When tetragonal bismuth(III) oxyiodide is calculated with an optimally tuned hybrid (PBE-based), the optimally tuned short-range exact-exchange fraction is 34.7 % and the spread of the WF selected for tuning is 3.27 Å².

We ran r2SCAN+rVV10 on Y2Ni2BeGe2 (I4/mmm) and found that its maximum local magnetic moment is 0.12 μ_B, its magnetization is 0.08 T, its magnitude of the spin polarisation of the Fermi-level density of states is 15 % and its energy of the lowest non-ferromagnetic order relative to the ferromagnetic state is 33 meV per magnetic atom.